Computed values

## orthorhombic NbCrRu (Amm2, No. 38)
DFT (r2SCAN) results
net magnetic moment: 0.00 μB per atom

## cubic CoPtGe (F-43m, No. 216), same cell size and shape as RhPtGe
r2SCAN+SOC results
remark: doubtful
net magnetic moment: 0.33 μB per atom

## tetragonal Nb2VFe (P4/mmm, No. 123)
DFT (r2SCAN) results
net magnetic moment: 0.00 μB per atom

## orthorhombic V12NiSn3 (Pmmm, No. 47)
DFT (r2SCAN) results
net magnetic moment: 0.00 μB per atom

## orthorhombic Ba2VS4 (Pnma, No. 62)
DFT (r2SCAN) results
remark: the magnetic order is undecided
net magnetic moment: 0.14 μB per atom

## Ca2CuO2Br2 (I4/mmm)
r2SCAN+U+rVV10 results
net magnetic moment: 0.00 μB per atom

## rhombohedral Fe4GaGe3 (R3, No. 146)
DFT (r2SCAN) results
net magnetic moment: 0.96 μB per atom

## Ni9Ga2Sb (P4/mmm)
DFT (r2SCAN) results
net magnetic moment: 0.00 μB per atom

## NiV2S4 (Fd-3m)
DFT (r2SCAN) results
net magnetic moment: 0.29 μB per atom

## monoclinic Zr3Sb2O10 (Pc, No. 7)
DFT (r2SCAN) results
net magnetic moment: 0.00 μB per atom

## cubic LaCu7O12 (Im-3, No. 204)
r2SCAN+U results
net magnetic moment: 0.00 μB per atom

## triclinic Cu3(AsO4)2 (P-1, No. 2)
DFT (r2SCAN) results
net magnetic moment: 0.00 μB per atom

## orthorhombic KNiPO4 (Pna2_1, No. 33)
r2SCAN+U results
net magnetic moment: 0.00 μB per atom

## orthorhombic LaYTeO6 (P2_12_12_1, No. 19)
DFT (r2SCAN) results
net magnetic moment: 0.00 μB per atom

## monoclinic Ga4SnO8 (C2/m, No. 12)
DFT (r2SCAN) results
net magnetic moment: 0.00 μB per atom

## orthorhombic CrUSe3 (Pnma, No. 62)
DFT (r2SCAN) results
net magnetic moment: 1.20 μB per atom